DFT results

formula	symmetry	case	theory	remark	result
C12H24Ba2Cl2N4NiO18	P-1	-	r²SCAN+U+rVV10	-	formation energy per atom -1.0 eV per atom
Cu2GeS2Te	Imm2	+1% uniaxial strain along [010]	SevenNet-l3i5 (machine-learned potential)	without LO-TO splitting	highest Γ-point phonon frequency 316 1/cm
Zr6ScGa2C3	C2/m	-	DFT (PBEsol)	-	minimum optical phonon frequency ω_min at the Γ point (imaginary modes negative) -91.57 1/cm
Ba2Pb	Pnma	electrons in the conduction band	HSE06 + spin-orbit coupling	-	(S²σ/τ)_max at T = 300 K subject to abs(S) ≥ 100 μV/K 2.8 ×10¹⁰ W/(m K² s); (S²σ/τ)_max at T = 600 K subject to abs(S) ≥ 100 μV/K 11 ×10¹⁰ W/(m K² s)